Q: What does r2SCAN meta-GGA give for monoclinic BaGa2Si2O8 [C2/c, no. 15]?
A: The average electron effective mass is 0.47 m_e.

Task: estimate the DFT (PBEsol) result for the (100) surface plane of tetragonal La2Pd4P3 [I-4m2, no. 119] (6.2 Å film).
Answer: work function 4.0 eV

Q: What does HSE06, as a correction to r²SCAN+rVV10 give for the (110) surface plane of orthorhombic AgMgGaTe3 [C222_1, no. 20] (remark: about 0.4 eV more on a face of like energy)?
A: The surface IP_HSE06 is 5.30 eV and the EA (HSE06, most stable surface) is 3.36 eV.

Task: estimate the r2SCAN meta-GGA result for orthorhombic LaAuO3 [Pbcm, no. 57] (at 300 K).
Answer: 3rd-order/2nd-order force ratio in percent for thermal displacements with classical statistics 15, four-phonon scattering as a percentage of all scattering of heat-carrying phonons 4 and percentage contribution of tunneling to thermal conductivity 3

Q: What does r2SCAN meta-GGA give for cubic ScMo2 [Fd-3m, no. 227]?
A: The ΔEf is 0.0 eV atom⁻¹.

Task: estimate the HSE06 hybrid DFT result for the (010) surface of C12H8MnN4S2 [C2/c] (ending in 4 H (out of MnH4S2) over 2 C, 2 C, 2 C, 2 C, 2 H, C2N2, 2 H, MnS2 (out of MnH4S2) and 2 C, from the bulk band edges).
Answer: surface ionisation energy 3.9 eV

Task: estimate the r2SCAN meta-GGA result for La2RhPt3Pb4 [P-4m2].
Answer: ΔEf -0.6 eV atom⁻¹

Q: What does r²SCAN+rVV10 give for monoclinic Ni3CoTe8 [C2/m, no. 12]?
A: The volume per atom is 23 Å^3/atom.

Q: What does r2SCAN meta-GGA give for Ti3Rh2In3 [P-62m]?
A: The colour parameter L* is 78, the a* (CIELAB colour) is 0.00, the b* value is 2 and the CIELAB chroma C* is 2.

Task: estimate the r²SCAN+rVV10 with HSE06 band edges result for the cubic GaAs(110)/tetragonal InGaAs2(100) [zincblende (110)] heterointerface (remark: not checked against measurements).
Answer: valence band lineup (GaAs measured from InGaAs2) -0.13 eV and conduction band lineup (GaAs measured from InGaAs2) 0.62 eV

Q: What does r2SCAN meta-GGA give for monoclinic Ni2IrCu2Zn2 [C2/m, no. 12]?
A: The density of states at the Fermi level is 0.51 per eV per atom.

Task: estimate the HSE06 hybrid DFT result for holes trapped by the film itself in a-Al3NO3 (mean over sites) (remark: this method failed its lab check in oxides; a learned potential made the glass).
Answer: E(+/2+) - E_VBM 1.09 eV, E_CBM - E(+/2+) 3.48 eV, E(0/+) - E_VBM 0.97 eV, E_CBM - E(0/+) 3.60 eV, E(0/2+) - E_VBM 1.03 eV and E_CBM - E(0/2+) 3.54 eV

Q: What does r2SCAN meta-GGA give for EuZr4(PO4)6 [R-3]?
A: The europium 5d occupation number per atom is 0.6, the europium 5d band centre (filled states only, valence band top at zero) is -7.02 eV, the europium 4f occupation number per atom is 7.0, the europium 4f band centre (filled states only, valence band top at zero) is -0.06 eV, the zirconium 4d occupation number per atom is 1.6 and the zirconium 4d band centre (filled states only, valence band top at zero) is -7.61 eV.

Q: What does r2SCAN meta-GGA give for the (010) surface of RuPSe [P21/c] (ending in PSe over Ru)?
A: The E_surf is 1.3 J/m2.

Q: What does r²SCAN+rVV10 give for monoclinic Ba3Cu2Sb4 [C2/m, no. 12]?
A: The colour parameter L* is 66, the a* (CIELAB colour) is -2, the b* value is -1 and the CIELAB chroma C* is 2.

Q: What does r2SCAN meta-GGA give for rhombohedral Ca3MoO6 [R-3, no. 148] (at 600 K)?
A: The 50% thermal conductivity accumulation frequency is 69 cm-1 and the 90% thermal conductivity accumulation frequency is 174 cm-1.

Q: What does r²SCAN+rVV10 give for CsNaLaCl5 [C2/c]?
A: The ΔE(VB1–VB2) is 0.00 eV.

Q: What does r²SCAN with spin–orbit coupling give for triclinic Tl2SiSe3 [P-1, no. 2]?
A: The intrinsic Seebeck coefficient along the direction of highest electrical conductivity at 900 K is 84 μV K⁻¹, the thermopower S at 900 K (undoped, direction of second-highest electrical conductivity) is -1 μV K⁻¹ and the zero-doping Seebeck coefficient at 900 K in the third most conductive principal direction is -702 μV K⁻¹.

Task: estimate the r²SCAN+rVV10 with HSE06 band edges result for Ba incorporated on the K sublattice in antifluorite K2PtCl6 (in equilibrium with the phases into which the crystal would decompose) (remark: further charges may be stable).
Answer: midgap formation energy -0.28 eV

Task: estimate the r2SCAN meta-GGA result for tetragonal HfCoRu2B [P4/mmm, no. 123].
Answer: density of states at the Fermi level 0.40 per eV per atom

Q: What does mBEEF give for a neutral O-site vacancy (6-fold site) in trigonal Pm2O3 [P-3m1, no. 164] (30-atom cell, O-rich) (remark: doubtful: it includes the strain energy of another functional's geometry)?
A: The defect formation enthalpy ΔHf is 6.5 eV.

Task: estimate the DFT (PBEsol) result for tetragonal Pb4CdS3Se2 [I4/mmm, no. 139] (+2.4% uniaxial strain along [001]).
Answer: elastic strain energy 4.796 meV per atom and longitudinal stress in uniaxial tension (+) or compression (−) 2.334 GPa

Task: estimate the r2SCAN meta-GGA result for cubic NbVWRu [F-43m, no. 216].
Answer: PDOS(EF) of niobium 4d orbitals per eV per atom of Nb 0.29, PDOS(EF) of vanadium 3d orbitals per eV per atom of V 0.54, PDOS(EF) of tungsten 5d orbitals per eV per atom of W 0.19 and PDOS(EF) of ruthenium 4d orbitals per eV per atom of Ru 0.31

Task: estimate the r²SCAN+rVV10 result for orthorhombic Cs2CoFeS4 [Fddd, no. 70].
Answer: mean Bader basin volume V_Bader of Cs 37.2 Å³, mean Bader basin volume V_Bader of Co 11.7 Å³, mean Bader basin volume V_Bader of Fe 11.4 Å³ and mean Bader basin volume V_Bader of S 32.2 Å³